r2SCAN+rVV10 gives HgCd2Se3 in No. 9 an entropy of lattice vibrations at 50 K of 64.8 J/(mol K), an entropy of lattice vibrations at 100 K of 129.6 J/(mol K), an entropy of lattice vibrations at 200 K of 219.0 J/(mol K), an entropy of lattice vibrations at 298 K of 276.0 J/(mol K), an entropy of lattice vibrations at 600 K of 378.6 J/(mol K) and an entropy of lattice vibrations at 1000 K of 454.8 J/(mol K).
r²SCAN predicts that ScFe6Sn4Ge2 in No. 191 has a convex hull distance ΔE_hull of 39 meV per atom, a cohesive energy of 4.19 eV atom⁻¹, a N(EF) of 0.40 per eV per atom, a bare electronic specific heat coefficient γ of 12.2 mJ/(mol K²), a ρ of 8.04 g/cc and a ΔHf (incl. SOC) of -0.128 eV atom⁻¹.
r²SCAN gives HgAl2S4 in Fd-3m an entropy of lattice vibrations at 50 K of 20.3 J/(mol K), an entropy of lattice vibrations at 100 K of 56.7 J/(mol K), an entropy of lattice vibrations at 200 K of 130.9 J/(mol K), an entropy of lattice vibrations at 298 K of 188.3 J/(mol K), an entropy of lattice vibrations at 600 K of 302.4 J/(mol K) and an entropy of lattice vibrations at 1000 K of 389.9 J/(mol K).
PBEsol+DMFT gives SrMgTiPt2 in I-4m2 a γel of 11.835 mJ/(mol K²).
PBEsol+DMFT gives Zr2TiGa3 in No. 123 a γel of 13.884 mJ/(mol K²).
r²SCAN predicts that Ba4Sr15La in P4/mmm has a convex hull distance ΔE_hull of 25 meV per atom, a cohesive energy of 1.93 eV atom⁻¹, a N(EF) of 0.94 per eV per atom, a bare electronic specific heat coefficient γ of 44.0 mJ/(mol K²) and a ρ of 2.90 g/cc.
r²SCAN gives niobium hemicarbide (Nb2C) in No. 62 a convex hull distance ΔE_hull of 0.0 meV per atom, a cohesive energy of 7.42 eV atom⁻¹, a N(EF) of 0.20 per eV per atom, a bare electronic specific heat coefficient γ of 1.44 mJ/(mol K²) and a ρ of 7.78 g/cc. In experiments on Nb2C (hexagonal close-packed L'3, P63/mmc), the density is 7.796 g/cm³ (x-ray). In experiments on Nb2C (hexagonal, P63/mmc), the cohesive energy is 8.1 eV per atom (atomization energy from thermochemical data at 298 K). In experiments on NbC0.5 (alloy, orthorhombic), the Sommerfeld coefficient is 0.839 mJ/(mol K²).
r2SCAN+U+rVV10 gives MoOF2 in No. 71 a convex hull distance ΔE_hull of 86 meV per atom, a N(EF) of 0.10 per eV per atom, a bare electronic specific heat coefficient γ of 0.96 mJ/(mol K²) and a ρ of 4.81 g/cc.
r²SCAN predicts that RuAl3 in No. 63 has a convex hull distance ΔE_hull of 80 meV per atom, a cohesive energy of 4.79 eV atom⁻¹, a N(EF) of 0.36 per eV per atom, a bare electronic specific heat coefficient γ of 3.40 mJ/(mol K²) and a ρ of 5.05 g/cc.
GGA-PBEsol predicts that Hf3NbCN3 in Pm-3m has a lowest Γ-point phonon frequency excluding acoustic modes (imaginary reported as negative) of 146.4 1/cm, an average linear CTE at 300 K of 6.737 10⁻⁶/K, a thermodynamic Grüneisen parameter γth at 300 K of 2.048, a heat capacity Cp at 300 K of 158.96 J/(mol K) and an entropy S at T = 298.15 K of 177.60 J/(mol K).
r²SCAN predicts that LiNdTiO4 in P4/nmm has a constant-volume heat capacity (Cv, 50 K) of 16.8 J/(mol K), a constant-volume heat capacity (Cv, 100 K) of 50.4 J/(mol K), a constant-volume heat capacity (Cv, 200 K) of 105.0 J/(mol K), a constant-volume heat capacity (Cv, 298 K) of 133.7 J/(mol K), a constant-volume heat capacity (Cv, 600 K) of 161.7 J/(mol K) and a constant-volume heat capacity (Cv, 1000 K) of 169.4 J/(mol K).
PBEsol+DMFT gives a (001)-oriented FeAs4 surface in No. 12 (d_slab = 4.6 Å) a γel of 15.860 mJ/(mol K²).
r²SCAN predicts that Pu(BH4)2 in No. 166 has a constant-volume heat capacity (Cv, 50 K) of 23 J/(mol K), a constant-volume heat capacity (Cv, 100 K) of 46 J/(mol K), a constant-volume heat capacity (Cv, 200 K) of 86 J/(mol K), a constant-volume heat capacity (Cv, 298 K) of 112 J/(mol K), a constant-volume heat capacity (Cv, 600 K) of 173 J/(mol K) and a constant-volume heat capacity (Cv, 1000 K) of 217 J/(mol K).
r²SCAN gives LaNiIn6 in No. 123 a convex hull distance ΔE_hull of 52 meV per atom, a cohesive energy of 3.20 eV atom⁻¹, a N(EF) of 0.28 per eV per atom, a bare electronic specific heat coefficient γ of 5.36 mJ/(mol K²) and a ρ of 7.58 g/cc.
GGA-PBEsol predicts that V3W5 in Im-3m has a lowest Γ-point phonon frequency excluding acoustic modes (imaginary reported as negative) of 148.1 1/cm, an average linear CTE at 300 K of 5.256 10⁻⁶/K, a thermodynamic Grüneisen parameter γth at 300 K of 1.667, a heat capacity Cp at 300 K of 188.40 J/(mol K) and an entropy S at T = 298.15 K of 233.12 J/(mol K).
r²SCAN predicts that WMo3 in R-3m has a convex hull distance ΔE_hull of 4 meV per atom, a cohesive energy of 6.21 eV atom⁻¹, a N(EF) of 0.50 per eV per atom, a bare electronic specific heat coefficient γ of 4.76 mJ/(mol K²), a ρ of 12.46 g/cc and a ΔHf (incl. SOC) of 0.005 eV atom⁻¹.
r2SCAN+rVV10 gives CaPt2Bi2 in No. 11 a convex hull distance ΔE_hull of 102 meV per atom, a cohesive energy of 4.46 eV atom⁻¹, a N(EF) of 0.43 per eV per atom, a bare electronic specific heat coefficient γ of 5.10 mJ/(mol K²), a ρ of 11.5 g/cc and a ΔHf (incl. SOC) of -0.467 eV atom⁻¹.
PBEsol+DMFT gives IrPtNiAl3 in P4mm a γel of 4.296 mJ/(mol K²).
r²SCAN predicts that Na3LiWO5 in No. 2 has a constant-volume heat capacity (Cv, 50 K) of 24 J/(mol K), a constant-volume heat capacity (Cv, 100 K) of 78 J/(mol K), a constant-volume heat capacity (Cv, 200 K) of 157 J/(mol K), a constant-volume heat capacity (Cv, 298 K) of 195 J/(mol K), a constant-volume heat capacity (Cv, 600 K) of 233 J/(mol K) and a constant-volume heat capacity (Cv, 1000 K) of 243 J/(mol K).
PBEsol+DMFT predicts that dicobalt germanide (Co2Ge) in No. 129 has a γel of 26.556 mJ/(mol K²).
PBEsol+DMFT gives Ru2Co5Ni in No. 139 a γel of 68.664 mJ/(mol K²).
r²SCAN predicts that CaAgAs in No. 11 has a convex hull distance ΔE_hull of 8 meV per atom, a cohesive energy of 3.50 eV atom⁻¹, a N(EF) of 0.001 per eV per atom, a bare electronic specific heat coefficient γ of 0.009 mJ/(mol K²) and a ρ of 5.76 g/cc.
PBEsol+DMFT gives Ir3NiSi2 in No. 115 a γel of 8.442 mJ/(mol K²).
PBEsol+DMFT predicts that W2NiAl3 in No. 166 has a γel of 6.450 mJ/(mol K²).